Calculated properties

Compound	Symmetry	Case	Method	Remark	Energy of substitution [eV]
Al6P2AsSb3	Pmm2	Ru substituting for Al (site 5 of 6), 1 in 24	GGA-PBE	doubtful: it includes the strain energy of another functional's geometry	2.29